Formula & Symmetry & System & Functional & Remark & Highest Γ-point phonon frequency [cm^-1] \\
\hline
Rb₂YSbTe₄ & P2/m & - & r²SCAN & without LO-TO splitting & 169 \\
Sr₃PbS₄ & Pmmm & - & GGA-PBEsol & without LO-TO splitting & 238 \\
sodium zinc arsenate (NaZnAsO₄) & I4̄ & - & SevenNet-0 (machine-learned potential) & without LO-TO splitting & 789 \\
ScSbSe₃ & P2₁/m & -1% axial strain in the [100] direction & rVV10 & without LO-TO splitting & 246 \\
dicobalt nitride (Co₂N) & Pnnm & under biaxial strain of +0.8% in the (001) plane & PET-OMAD-S (machine-learned potential) & without LO-TO splitting & 631 \\
CuScS₂ & I4̄2d & +1.12% [001]/[110] shear strain & r²SCAN & without LO-TO splitting & 364 \\
Sc₂GaP & Cmcm & - & HSE & without LO-TO splitting & 371 \\
HgCdSTe & R3m & -1% biaxial strain in the (0001) plane & GGA-PBEsol & without LO-TO splitting & 259 \\
Mg₂CdSc₆In₃ & C2/m & under biaxial strain of -1.2% in the (100) plane & GGA-PBEsol & without LO-TO splitting & 286 \\
Ir₈Ni & I4/mmm & - & DFT-LDA & without LO-TO splitting & 204 \\
B1 hafnium mononitride & - & - & GGA-PBEsol & without LO-TO splitting & 503 \\
Y2Co2In & Immm & on the lattice of Y2Ir2In & r²SCAN & without LO-TO splitting & 266 \\
CaSn2Sb & P4/mmm & - & r²SCAN & without LO-TO splitting & 176 \\
MgAl2SnO6 & R3 & - & r²SCAN & without LO-TO splitting & 712 \\
Hf₂MoCu & Fm3̄m & - & GGA-PBEsol & without LO-TO splitting & 187 \\
Sc3In4Si2 & P-62m & - & GGA-PBEsol & without LO-TO splitting & 288 \\